DFT results

According to PET-OMAD-S+D3(BJ) (machine-learned potential), GaAl5P4As2 in #8 has a shear modulus (VRH average) of 38.92 GPa, a Hill Young's modulus EH of 100.8 GPa, a ν_VRH of 0.295, an empirically estimated Vickers hardness of 5.877 GPa, a polycrystalline longitudinal sound velocity of 6.460 km/s and a S-wave velocity of the polycrystalline material of 3.483 km/s.
According to SevenNet-l3i5 (machine-learned potential), BaAgPbGa2 in #44 has a shear modulus (VRH average) of 12.74 GPa, a Hill Young's modulus EH of 34.82 GPa, a ν_VRH of 0.367, a polycrystalline longitudinal sound velocity of 2.863 km/s, a S-wave velocity of the polycrystalline material of 1.313 km/s and an elastic-constant Debye temperature TD of 147.6 K.
At the PET-OMAD-S (machine-learned potential) level, BeGeSb2 in I-42d shows a shear modulus (VRH average) of 32.55 GPa, a Hill Young's modulus EH of 81.28 GPa, an elastic stiffness c11 of 83.11 GPa, an elastic stiffness c12 of 39.29 GPa, an elastic stiffness c13 of 38.45 GPa and an elastic stiffness c33 of 86.52 GPa.
According to PBEsol, K2H2S in C2/c has a shear modulus (VRH average) of 8.95 GPa, a Hill Young's modulus EH of 23.53 GPa, a ν_VRH of 0.315, a polycrystalline longitudinal sound velocity of 4.173 km/s and a S-wave velocity of the polycrystalline material of 2.170 km/s.
At the r2SCAN level, BaMgAg2Nb2O8 in #147 (constrained to the BaMgAg2As2O8 lattice) shows a shear modulus (VRH average) of 33.69 GPa, a Hill Young's modulus EH of 92.62 GPa, an elastic stiffness c11 of 193.8 GPa, an elastic stiffness c12 of 142.9 GPa and an elastic stiffness c13 of 74.52 GPa.
At the PET-MAD-S 1.6+D3(BJ) (machine-learned potential) level, Ba3Sr3Ta2N6 in Pm shows a shear modulus (VRH average) of 22.66 GPa, a Hill Young's modulus EH of 57.40 GPa, a maximum zone-centre vibrational frequency of the computational cell of 764.1 cm-1, a ν_VRH of 0.267, a polycrystalline longitudinal sound velocity of 3.402 km/s and a S-wave velocity of the polycrystalline material of 1.919 km/s.
At the PET-OMAD-S (machine-learned potential) level, Sc2Hf3N4 in #164 shows a shear modulus (VRH average) of 123.2 GPa, a Hill Young's modulus EH of 305.2 GPa, an elastic stiffness c11 of 378.9 GPa, an elastic stiffness c12 of 91.29 GPa, an elastic stiffness c13 of 113.1 GPa and an elastic stiffness c33 of 359.0 GPa.
According to PET-OMat-S (machine-learned potential), SrPdSb3 in #107 has a shear modulus (VRH average) of 13.34 GPa, a Hill Young's modulus EH of 37.20 GPa, an elastic stiffness c11 of 84.02 GPa, an elastic stiffness c12 of 49.77 GPa, an elastic stiffness c13 of 44.39 GPa and an elastic stiffness c33 of 82.27 GPa.